r²SCAN+SOC predicts that holes in triclinic Bi2La4O9 (No. 1) has a thermopower S with 1e+18 carriers/cm³ at 900 K of 760 μV K⁻¹, a thermopower S with 1e+19 carriers/cm³ at 900 K of 561 μV K⁻¹, a thermopower S with 1e+20 carriers/cm³ at 900 K of 362 μV K⁻¹ and a thermopower S with 1e+21 carriers/cm³ at 900 K of 162 μV K⁻¹.
HSE06+SOC predicts that n-type carriers in tetragonal AsB2P (No. 122) has a thermopower S with 1e+18 carriers/cm³ at 900 K of -658 μV K⁻¹, a thermopower S with 1e+19 carriers/cm³ at 900 K of -461 μV K⁻¹, a thermopower S with 1e+20 carriers/cm³ at 900 K of -269 μV K⁻¹ and a thermopower S with 1e+21 carriers/cm³ at 900 K of -112 μV K⁻¹.
r²SCAN+SOC gives n-type carriers in orthorhombic AsInSe3 (No. 36) (remark: The undoped crystal's own electrons and holes change the coefficient by 10 μV/K or more up to 10¹⁸ per cm³ at 900 K, and the second set's often at heavier doping and lower temperature too. Those values hang on the gap, and on giving electrons and holes the same relaxation time. r2SCAN usually makes a gap too narrow. HSE06 gives these bands a gap of 1.12 eV) a thermopower S with 1e+18 carriers/cm³ at 900 K of -528 μV K⁻¹, a thermopower S with 1e+19 carriers/cm³ at 900 K of -426 μV K⁻¹, a thermopower S with 1e+20 carriers/cm³ at 900 K of -251 μV K⁻¹ and a thermopower S with 1e+21 carriers/cm³ at 900 K of -115 μV K⁻¹.
HSE06+SOC gives holes in tetragonal AgAlGeO4 (No. 82) a thermopower S with 1e+18 carriers/cm³ at 900 K of 843 μV K⁻¹, a thermopower S with 1e+19 carriers/cm³ at 900 K of 645 μV K⁻¹, a thermopower S with 1e+20 carriers/cm³ at 900 K of 446 μV K⁻¹ and a thermopower S with 1e+21 carriers/cm³ at 900 K of 245 μV K⁻¹.
r²SCAN+SOC predicts that holes in tetragonal BaCu2O4 (No. 88) (remark: The undoped crystal's own electrons and holes change the coefficient by 10 μV/K or more up to 10¹⁸ per cm³ at 600 K and up to 10²⁰ at 900 K, and the second set's often at heavier doping and lower temperature too. Those values hang on the gap, and on giving electrons and holes the same relaxation time. r2SCAN usually makes a gap too narrow. HSE06 gives these bands a gap of 2.22 eV; The holes are so heavy that they may hop rather than move in bands, which the calculation assumes) has a thermopower S with 1e+18 carriers/cm³ at 900 K of 132 μV K⁻¹, a thermopower S with 1e+19 carriers/cm³ at 900 K of 332 μV K⁻¹, a thermopower S with 1e+20 carriers/cm³ at 900 K of 510 μV K⁻¹ and a thermopower S with 1e+21 carriers/cm³ at 900 K of 326 μV K⁻¹.
HSE06+SOC predicts that holes in trigonal MoS6W2 (No. 156) has a thermopower S with 1e+18 carriers/cm³ at 900 K of 593 μV K⁻¹, a thermopower S with 1e+19 carriers/cm³ at 900 K of 396 μV K⁻¹, a thermopower S with 1e+20 carriers/cm³ at 900 K of 209 μV K⁻¹ and a thermopower S with 1e+21 carriers/cm³ at 900 K of 85 μV K⁻¹.
r²SCAN+SOC predicts that n-type carriers in tetragonal thorium nitride chloride (ThNCl) (No. 129) has a thermopower S with 1e+18 carriers/cm³ at 900 K of -594 μV K⁻¹, a thermopower S with 1e+19 carriers/cm³ at 900 K of -397 μV K⁻¹, a thermopower S with 1e+20 carriers/cm³ at 900 K of -207 μV K⁻¹ and a thermopower S with 1e+21 carriers/cm³ at 900 K of -61 μV K⁻¹.
r²SCAN+SOC gives n-type carriers in orthorhombic B3CaGaO7 (No. 67) a thermopower S with 1e+18 carriers/cm³ at 900 K of -581 μV K⁻¹, a thermopower S with 1e+19 carriers/cm³ at 900 K of -384 μV K⁻¹, a thermopower S with 1e+20 carriers/cm³ at 900 K of -196 μV K⁻¹ and a thermopower S with 1e+21 carriers/cm³ at 900 K of -62 μV K⁻¹.
r²SCAN+SOC gives electrons in Sr2SnS4 (Ama2) a thermopower S with 1e+18 carriers/cm³ at 900 K of -634 μV K⁻¹, a thermopower S with 1e+19 carriers/cm³ at 900 K of -437 μV K⁻¹, a thermopower S with 1e+20 carriers/cm³ at 900 K of -248 μV K⁻¹ and a thermopower S with 1e+21 carriers/cm³ at 900 K of -99 μV K⁻¹.
HSE06+SOC predicts that n-type carriers in tetragonal aluminium thiophosphate (AlPS4) (No. 112) has a thermopower S with 1e+18 carriers/cm³ at 900 K of -683 μV K⁻¹, a thermopower S with 1e+19 carriers/cm³ at 900 K of -485 μV K⁻¹, a thermopower S with 1e+20 carriers/cm³ at 900 K of -290 μV K⁻¹ and a thermopower S with 1e+21 carriers/cm³ at 900 K of -120 μV K⁻¹.
HSE06+SOC predicts that holes in monoclinic O5Sc2Sr2 (No. 12) has a thermopower S with 1e+18 carriers/cm³ at 900 K of 811 μV K⁻¹, a thermopower S with 1e+19 carriers/cm³ at 900 K of 612 μV K⁻¹, a thermopower S with 1e+20 carriers/cm³ at 900 K of 415 μV K⁻¹ and a thermopower S with 1e+21 carriers/cm³ at 900 K of 224 μV K⁻¹.
HSE06+SOC gives holes in SrTi2O5 (C2) a thermopower S with 1e+18 carriers/cm³ at 900 K of 750 μV K⁻¹, a thermopower S with 1e+19 carriers/cm³ at 900 K of 551 μV K⁻¹, a thermopower S with 1e+20 carriers/cm³ at 900 K of 352 μV K⁻¹ and a thermopower S with 1e+21 carriers/cm³ at 900 K of 146 μV K⁻¹.